Crystal  Symmetry  Method  Plasma energy [eV]  rms electron group velocity at E_F [×10⁵ m/s]  Figure of merit ρ_0λ [×10⁻¹⁶ Ω m²]  Minimum plasma frequency [eV]  Drude plasma energy (maximum over directions) [eV]  Product of resistivity and electron mean free path along the most favourable axis [×10⁻¹⁶ Ω m²]
ErCuP2  Pnma  r2SCAN meta-GGA  2.82  6.68  44.1  1.06  3.96  24.6
CaGaGe  Imm2  r2SCAN meta-GGA  3.03  5.56  32.2  2.17  3.56  25.0
NiRuIr₄  Pmmm  r2SCAN meta-GGA  5.78  4.18  6.71  5.24  6.29  6.02
CaMg2Au2Ga2  R-3m  r2SCAN meta-GGA  5.70  8.57  13.5  4.90  6.06  12.5
CaAc2InN  P4/mmm  r2SCAN+rVV10  1.41  3.70  99.4  1.38  1.46  94.7
Ni₈In₂Sb  C2/m  r2SCAN meta-GGA  4.35  3.34  9.43  4.13  4.65  8.79
BaYZn2Ge2  P63/mmc  r2SCAN meta-GGA  2.85  4.47  28.9  1.60  3.30  22.0
ScMnGa2  Cmcm  r2SCAN meta-GGA  3.82  4.38  15.7  3.38  4.28  11.5
Co₂Pt  Pnma  r2SCAN meta-GGA  5.36  4.29  9.76  5.00  5.77  8.30
Ag₅PTe₂S₄  Amm2  r2SCAN meta-GGA  0.77  4.30  463  0.13  1.29  183
Nb₄SnB₂P  P6̄m2  r2SCAN meta-GGA  3.53  4.48  18.9  3.46  3.56  17.7
Nb₂Ni₃Pt₃  R32  r2SCAN meta-GGA  2.94  2.72  17.6  2.87  3.08  15.5
VCrB₄  Immm  r2SCAN meta-GGA  3.81  3.30  12.3  3.40  4.05  10.2
InTiSe₂  R3m  r2SCAN meta-GGA  3.37  4.21  19.6  1.60  3.97  14.3
Mg8Zn3Ga2  Cmmm  r2SCAN meta-GGA  5.06  7.63  15.4  4.83  5.42  13.7
V₃WIr₄  Cmmm  r2SCAN meta-GGA  5.10  4.33  9.03  3.99  5.87  6.63